| Compound | Method | Eu spin moment [μ_B] |
|---|---|---|
| cubic TiEuO3 | DFT-r2SCAN | 6.68 |